First-principles data

At the DFT-r2SCAN level, the Hf-Ir-Ga compound Hf2IrGa3 [Cm] shows a shear modulus of elasticity of 59.8 GPa, a tensile modulus of 158 GPa, a Poisson's ratio σ of 0.32, a crystal density of 12.4 g/cm³, a bulk modulus of elasticity of 148 GPa and a universal anisotropy index A^U of 0.31.
At the DFT-r2SCAN level, scandium magnesium oxide (Sc3MgO) [Pm] shows a shear modulus of elasticity of 33.8 GPa, a tensile modulus of 86.0 GPa, a Poisson's ratio σ of 0.27, a crystal density of 2.92 g/cm³, a bulk modulus of elasticity of 62.0 GPa and a universal anisotropy index A^U of 0.99.
At the DFT-r2SCAN level, Y4N2Se2S [C2/m] shows a shear modulus of elasticity of 43 GPa and a tensile modulus of 110 GPa.
At the DFT-r2SCAN level, the Ti-Zn-Al compound TiZnAl2 [P4/mmm] shows a shear modulus of elasticity of 90 GPa and a tensile modulus of 214 GPa.
At the DFT-r2SCAN level, NdC6N9 [Cmcm] shows a shear modulus of elasticity of 15.5 GPa, a tensile modulus of 40.0 GPa, a Poisson's ratio σ of 0.29, a crystal density of 2.43 g/cm³, a bulk modulus of elasticity of 22.3 GPa and a universal anisotropy index A^U of 3.0.
According to r2SCAN+rVV10, tin sesquioxide [R-3] has a shear modulus of elasticity of 23.6 GPa, a tensile modulus of 59.0 GPa, a Poisson's ratio σ of 0.25, a crystal density of 5.64 g/cm³, a bulk modulus of elasticity of 23.5 GPa and a universal anisotropy index A^U of 6.6.
At the DFT-r2SCAN level, La3AlO6 [Cmc21] shows a shear modulus of elasticity of 49 GPa and a tensile modulus of 130 GPa.
At the r2SCAN+rVV10 level, niobium monosulfide [I41md] shows a shear modulus of elasticity of 105 GPa and a tensile modulus of 268 GPa.
According to r2SCAN+rVV10, barium hafnium sulfide (Ba2HfS4) [I4/mmm] has a shear modulus of elasticity of 33.8 GPa, a tensile modulus of 86.2 GPa, a Poisson's ratio σ of 0.28, a crystal density of 5.06 g/cm³, a bulk modulus of elasticity of 64.1 GPa and a universal anisotropy index A^U of 0.62.
At the DFT-r2SCAN level, Dy2O3 [Ia-3] shows a shear modulus of elasticity of 68 GPa and a tensile modulus of 177 GPa. As measured, it has a shear modulus of 64.4 GPa (Mn2O3 type, polycrystal, 298 K, resonance) and a Young's modulus of 170.5 GPa (ceramic, pore-free).
According to DFT-r2SCAN, bismuth zinc tantalum oxide (Bi3Zn2Ta3O14) [R-3m] has a shear modulus of elasticity of 80.1 GPa, a tensile modulus of 208 GPa, a Poisson's ratio σ of 0.30, a crystal density of 8.96 g/cm³, a bulk modulus of elasticity of 170 GPa and a universal anisotropy index A^U of 0.10.
According to DFT-r2SCAN, molybdenum iridium silicide (MoIrSi) [Pnma] has a shear modulus of elasticity of 136 GPa, a tensile modulus of 350 GPa, a Poisson's ratio σ of 0.29, a crystal density of 12.4 g/cm³, a bulk modulus of elasticity of 273 GPa and a universal anisotropy index A^U of 0.19.
At the DFT-r2SCAN level, LiBO2 [I-42d] shows a shear modulus of elasticity of 121 GPa and a tensile modulus of 294 GPa.
At the r2SCAN+U level, CrMgP2O7 [C2] shows a shear modulus of elasticity of 64.1 GPa, a tensile modulus of 163 GPa, a Poisson's ratio σ of 0.27, a crystal density of 3.43 g/cm³, a bulk modulus of elasticity of 114 GPa and a universal anisotropy index A^U of 0.97.
At the DFT-r2SCAN level, the Tm-Ni-Al compound Tm2Ni2Al [Immm] shows a shear modulus of elasticity of 42.4 GPa, a tensile modulus of 112 GPa, a Poisson's ratio σ of 0.32, a crystal density of 9.00 g/cm³, a bulk modulus of elasticity of 103 GPa and a universal anisotropy index A^U of 0.62.
According to r2SCAN+rVV10, C14H10N2NiO4S4 [P-1] has a shear modulus of elasticity of 10.8 GPa, a tensile modulus of 28.2 GPa, a Poisson's ratio σ of 0.31, a crystal density of 1.98 g/cm³, a bulk modulus of elasticity of 16.6 GPa and a universal anisotropy index A^U of 15.
At the DFT-r2SCAN level, GeSiON2 [Cm] shows a shear modulus of elasticity of 82.9 GPa, a tensile modulus of 202 GPa, a Poisson's ratio σ of 0.22, a crystal density of 3.78 g/cm³, a bulk modulus of elasticity of 118 GPa and a universal anisotropy index A^U of 0.72.
According to DFT-r2SCAN, hafnium tantalum carbide (Hf2Ta2C3) [R-3m] has a shear modulus of elasticity of 183 GPa and a tensile modulus of 443 GPa.
According to DFT-r2SCAN, strontium magnesium palladium phosphide (SrMgPd5P2) [P4/mmm] has a shear modulus of elasticity of 53.8 GPa, a tensile modulus of 141 GPa, a Poisson's ratio σ of 0.31, a crystal density of 7.98 g/cm³, a bulk modulus of elasticity of 126 GPa and a universal anisotropy index A^U of 0.78.
According to DFT-r2SCAN, manganese vanadium sulfide (Mn3VS6) [R3] has a shear modulus of elasticity of 37.5 GPa, a tensile modulus of 98.8 GPa, a Poisson's ratio σ of 0.32, a crystal density of 3.80 g/cm³, a bulk modulus of elasticity of 89.8 GPa and a universal anisotropy index A^U of 0.06.
According to r2SCAN+rVV10, chalcopyrite SnMgAs2 [I-42d] has a shear modulus of elasticity of 24.5 GPa, a tensile modulus of 64.1 GPa, a Poisson's ratio σ of 0.31, a crystal density of 4.44 g/cm³, a bulk modulus of elasticity of 55.0 GPa and a universal anisotropy index A^U of 0.83.
At the DFT-r2SCAN level, ordered In0.75Ga0.25P [P-43m] shows a shear modulus of elasticity of 38.5 GPa, a tensile modulus of 98.0 GPa, a Poisson's ratio σ of 0.27, a crystal density of 4.60 g/cm³, a bulk modulus of elasticity of 72.3 GPa and a universal anisotropy index A^U of 0.57.
At the DFT-r2SCAN level, orthorhombic Ag2SO4 [Fddd] shows a shear modulus of elasticity of 10.9 GPa, a tensile modulus of 31.0 GPa, a Poisson's ratio σ of 0.42, a crystal density of 5.41 g/cm³, a bulk modulus of elasticity of 64.5 GPa and a universal anisotropy index A^U of 1.1. As measured, it has a density of 5.45 g/cm³ (orthorhombic).
According to DFT-r2SCAN, K2NaAg3(CN)6 [P-31m] has a shear modulus of elasticity of 6.8 GPa, a tensile modulus of 18.3 GPa, a Poisson's ratio σ of 0.34, a crystal density of 2.71 g/cm³, a bulk modulus of elasticity of 14.3 GPa and a universal anisotropy index A^U of 3.2.